Computed values

vdW-DF2 predicts that neutral cobalt on the nickel site (CoNi) (site 1 of 2) in CoNi2CuAl4 [P4mm] (32-atom simulation cell) has an electronic density of states near the Fermi level (within about 0.4 eV) of 0.387 states/eV per atom, a spin polarization ratio near the Fermi energy of 5.33 %, a net spin magnetisation per cell of 1.736 Bohr magnetons and a largest single-site spin moment (m_max) of 0.453 Bohr magnetons.
PBEsol predicts that tantalum substituting for uranium (TaU) in UAgCu4 [F-43m] (1-in-4 replacement) (remark: not the ground state; doubtful) has an electronic density of states near the Fermi level (within about 0.4 eV) of 1.191 states/eV per atom, a net spin magnetisation per cell of 4.852 Bohr magnetons and a largest single-site spin moment (m_max) of 1.633 Bohr magnetons.
r²SCAN gives PbCdSn2TeSe3 [Pmmm] an electronic density of states near the Fermi level (within about 0.4 eV) of 0.084 states/eV per atom, a maximum zone-centre vibrational frequency of the computational cell of 138.1 1/cm and an alloy formation enthalpy from the Pmmm parent compounds PbCdSn2Se4 and PbCdSn2Te4 of 12.71 meV/atom.
PBEsol predicts that Cu substituting for Rh in RhInBi [F-43m] (1 in 8) has an electronic density of states near the Fermi level (within about 0.4 eV) of 0.428 states/eV per atom.
GFN1-xTB (tight binding) predicts that a neutral vacancy on the silicon sublattice (VSi) (site 6 of 6) in SnSi3C2Ge2 [P3m1] (48-atom simulation cell) has an electronic density of states near the Fermi level (within about 0.4 eV) of 0.124 states/eV per atom.
PBEsol gives neutral platinum on the nickel site (PtNi) (next to 4 Ni and 8 Pt) in MoPt4Ni3 [C2/m] (32-atom simulation cell) (remark: doubtful: it relaxed to a cell whose proportions differ from the given one's by over 8%) an electronic density of states near the Fermi level (within about 0.4 eV) of 1.304 states/eV per atom, a spin polarization ratio near the Fermi energy of -6.89 %, a net spin magnetisation per cell of 1.822 Bohr magnetons and a largest single-site spin moment (m_max) of 0.260 Bohr magnetons.
Measurements on CrPt3 (Pm-3m) find an ordered moment of 2.22 μB (for Cr, 300 K, ordered alloy). PBEsol predicts that CrPt3 [I4/mmm] (ferromagnetic (100) planes stacked antiferromagnetically) has an electronic density of states near the Fermi level (within about 0.4 eV) of 1.094 states/eV per atom, a largest single-site spin moment (m_max) of 2.563 Bohr magnetons and a ΔE vs. ferromagnetic start of -65.20 meV per Cr atom.
r²SCAN+SOC predicts that Mg11PbNb4Ir16 [I4/mmm] has an electronic density of states near the Fermi level (within about 0.4 eV) of 0.189 states/eV per atom.
HSE06 gives TaNbZr2Se6Te2 [P3m1] an electronic density of states near the Fermi level (within about 0.4 eV) of 0.352 states/eV per atom.
AM05 gives V4MoSn [Amm2] an electronic density of states near the Fermi level (within about 0.4 eV) of 0.945 states/eV per atom.
LDA predicts that Ca2AgCu3P4 [P-4m2] has an electronic density of states near the Fermi level (within about 0.4 eV) of 0.322 states/eV per atom.
PBEsol predicts that B2 RuTi [Pm-3m] has an electronic density of states near the Fermi level (within about 0.4 eV) of 0.288 states/eV per atom, a GH of 115.7 GPa, a Young's modulus (Voigt–Reuss–Hill average) of 298.1 GPa, an elastic stiffness c11 of 445.8 GPa, an elastic stiffness c12 of 128.7 GPa and an elastic stiffness c44 of 93.54 GPa.
PBEsol predicts that ZnPd3Cu2 [P-3m1] has an electronic density of states near the Fermi level (within about 0.4 eV) of 0.269 states/eV per atom.
HSE06 gives Sr2CuNi3P4 [P-4m2] an electronic density of states near the Fermi level (within about 0.4 eV) of 0.343 states/eV per atom.
r²SCAN predicts that Y6As5S [C2/m] (+2% biaxial strain in the (001) plane) has an electronic density of states near the Fermi level (within about 0.4 eV) of 0.168 states/eV per atom, a strain energy of 9.141 meV/atom and a mean in-plane stress σ∥ (positive = tensile) of 3.022 GPa.
r²SCAN gives Al2SnBi2 [I4/mmm] (remark: doubtful: it relaxed to a cell whose proportions differ from the given one's by over 8%) an electronic density of states near the Fermi level (within about 0.4 eV) of 0.546 states/eV per atom.
PBEsol gives ScAs [P63/mmc] an electronic density of states near the Fermi level (within about 0.4 eV) of 0.190 states/eV per atom.
PBEsol predicts that cobalt substituting for iron (CoFe) (next to 8 Fe) in Fe3Ir [Fm-3m] (1-in-24 replacement) has an electronic density of states near the Fermi level (within about 0.4 eV) of 0.895 states/eV per atom, a spin polarization ratio near the Fermi energy of -3.57 %, a net spin magnetisation per cell of 69.52 Bohr magnetons and a largest single-site spin moment (m_max) of 2.761 Bohr magnetons.
PBEsol gives Pt5Sn2 [P4/mmm] an electronic density of states near the Fermi level (within about 0.4 eV) of 0.274 states/eV per atom.
r²SCAN+rVV10 predicts that VPt7Ge2 [I4/mmm] has an electronic density of states near the Fermi level (within about 0.4 eV) of 0.504 states/eV per atom, a spin polarization ratio near the Fermi energy of 29.30 % and a largest single-site spin moment (m_max) of 1.644 Bohr magnetons.
r²SCAN+rVV10 gives iron substituting for nickel (FeNi) (site 1 of 2) in TiCoNi6 [P4/mmm] (1-in-24 replacement) an electronic density of states near the Fermi level (within about 0.4 eV) of 0.780 states/eV per atom, a spin polarization ratio near the Fermi energy of -66.62 %, a net spin magnetisation per cell of 18.8 Bohr magnetons and a largest single-site spin moment (m_max) of 2.770 Bohr magnetons.
WC gives Ag2CrSe2F [Pmmn] (spins ferromagnetic) an electronic density of states near the Fermi level (within about 0.4 eV) of 0.175 states/eV per atom, a spin polarization ratio near the Fermi energy of 75.52 % and a largest single-site spin moment (m_max) of 3.240 Bohr magnetons.
r²SCAN+SOC gives neutral indium on the platinum site (InPt) (next to 4 In and 8 Pt) in WPt6In [P4/mmm] (32-atom simulation cell) an electronic density of states near the Fermi level (within about 0.4 eV) of 0.623 states/eV per atom.
HSE06 predicts that nitrogen substituting for boron (NB) (6-fold site) in Ru2B3 [P6_3/mmc] (1-in-24 replacement) has an electronic density of states near the Fermi level (within about 0.4 eV) of 0.149 states/eV per atom.